Calculated properties

Formula  Symmetry  Method  Elastic constant (C46) [GPa]
BeAlSiO4(OH)  P21/c  DFT (r2SCAN)  12.8